Calculated properties

I-42d ZnSnSb2(100) on F-43m ZnTe(100), fit 2
functional: r2SCAN+rVV10
shortest cross-interface distance d_min: 2.54 Å
dipole-induced energy shift at the interface: -1.16 eV